{"formula": "M'-TaLuO4", "sg": "P2/c", "case": "(100) in-plane biaxial strain of +1.2%", "xc": "AM05", "theoretical smallest direct gap [eV]": 4.385}
{"formula": "Pb7Br2F12", "sg": "P-6", "xc": "DFT (r2SCAN)", "refractive indices for light polarised (across c)": 1.946, "refractive indices for light polarised (along c)": 2.004}
{"formula": "MoTa3N2", "sg": "P3m1", "case": "(0001) in-plane biaxial strain of +1.5%", "xc": "optB88-vdW", "density of states within about 0.2 eV of the Fermi level [states/eV per atom]": 0.531}
{"formula": "Nb4RhS8", "sg": "P63/mmc", "xc": "DFT (r2SCAN)", "plasma frequency [eV]": 1.74, "rms Fermi velocity [×10⁵ m/s]": 2.50, "resistivity times mean free path [×10⁻¹⁶ Ω m²]": 43.8, "lowest plasma frequency [eV]": 1.55, "highest plasma frequency [eV]": 1.82, "resistivity times mean free path along best axis [×10⁻¹⁶ Ω m²]": 39.1}